Formula & Symmetry & Case & Functional & Remark & Result \\
\hline
MgIn2F8 & C2/m & - & r2SCAN & - & energy above the convex hull 22 meV/atom; cohesive energy per atom 4.29 eV per atom; density 4.96 g/cm^3 \\
AgAlCu2 & Pmmn, no. 59 & - & r2SCAN & - & hyperbolic window width 0.00 eV; average interband ε₂ between 800 and 2500 nm 22 \\
FeLi2O4Sc & I-4m2, no. 119 & - & r²SCAN+U & - & percentage of the positive CTE contribution offset by negative-Grüneisen modes at room temperature (r2SCAN+U) 0.00 %; minimum directional thermal expansion coefficient at room temperature (r2SCAN+U) 6.0 ppm/°C; maximum directional thermal expansion coefficient at room temperature (r2SCAN+U) 35.6 ppm/°C \\
LaNi4Sn6 & Fmm2, no. 42 & - & r2SCAN & - & ρλ along the worst axis 23.8 ×10⁻¹⁶ Ω m² \\
C2Mg8NO9Ti4 & P-3m1, no. 164 & - & r²SCAN, for the best-conducting or the mean polarisation & above a zero of ε1 at 1.48 eV that is too damped to count & energy ħω_pl of the lowest plasma resonance (highest-conductivity or mean polarisation) 18.58 eV \\
Pd15SbZn4 & P4/mmm, no. 123 & - & r2SCAN & - & average Bader volume of Pd 15.7 Å3; average Bader volume of Zn 11.3 Å3; average Bader volume of Sb 16.6 Å3 \\
(10-14) rhombohedral F3Fe surface & - & terminated by F over FeF & r²SCAN+U & - & filled surface-state position with respect to the VB maximum 1.08 eV; isotropic part of the surface stress tensor (positive for tension) -0.2 N/m \\
Pd6TaTe & P4/mmm, no. 123 & - & r2SCAN & - & g(E_F) 0.46 per eV per atom \\
(0001) F6Pb4Te surface & R-3m, no. 166 & - & r²SCAN+rVV10 & - & surface energy σ 0.4 J/m2 \\
Ni2SbY & P63/mmc, no. 194 & - & r2SCAN & - & imaginary dielectric function ε_2 (interband only) at 0.5 eV 43; imaginary dielectric function ε_2 (interband only) at 0.75 eV 32; imaginary dielectric function ε_2 (interband only) at 1 eV 30; imaginary dielectric function ε_2 (interband only) at 1.25 eV 19; imaginary dielectric function ε_2 (interband only) at 1.5 eV 12; imaginary dielectric function ε_2 (interband only) at 2 eV 10 \\
Cs5Cu3I2Cl6 & Cmcm & - & r²SCAN+rVV10 & - & Cl 3p PDOS per atom integrated over occupied states 5.7; centre of gravity of the occupied Cl 3p states with respect to the top of the valence band -3.47 eV \\
AlCrGeO6 & P42nm, no. 102 & - & r²SCAN+U & - & formation energy per atom -2.2 eV per atom \\